DFT results

When tetragonal CaMo<sub>2</sub>As<sub>2</sub> in I4/mmm is calculated with DFT-PBEsol, the lowest optical phonon at the zone centre (negative if imaginary) is 99.32 cm⁻¹.
We ran DFT-r2SCAN on monoclinic Os<sub>3</sub>Sb<sub>2</sub>As<sub>4</sub> in P2<sub>1</sub>/c and found that its net moment is 0.0 μB per atom.
We ran r²SCAN+rVV10 on tetragonal SrCdAsF in P4/nmm and found that its density is 5.88 g/cm³, its energy above competing phases is 16 meV/atom and its cohesive energy is 3.89 eV/atom.
We ran DFT-PBE on CaBeF4 in P6222 and found that its volume is 15 Å³ per atom.